| Formula | Symmetry | Case | Method | Remark | Result |
|---|---|---|---|---|---|
| CsSm2CuSe4 | Cmcm | - | r2SCAN+rVV10 | - | average Bader volume of Cs 34.0 Å3; average Bader volume of Sm 18.8 Å3; average Bader volume of Cu 14.8 Å3; average Bader volume of Se 34.1 Å3 |
| RbLaW2O8 | C2/m | holes | r2SCAN + spin-orbit coupling | The holes are so heavy that they may hop rather than move in bands, which the calculation assumes | peak relaxation-time-normalized power factor at 300 K 6.5 ×10¹⁰ W/(m K² s); peak relaxation-time-normalized power factor at 600 K 6.2 ×10¹⁰ W/(m K² s); peak relaxation-time-normalized power factor at 900 K 6.5 ×10¹⁰ W/(m K² s) |
| Nb5RuSiGe | Pmm2 | 1 + 1 superlattice | PBEsol | - | atomic volume 15.8 Å³/atom |
| TlTbSe2 | R-3m | - | HSE06 | - | ratio of electrical conductivity to relaxation time at 900 K without doping 0.00025 ×10¹⁸ per Ω m s |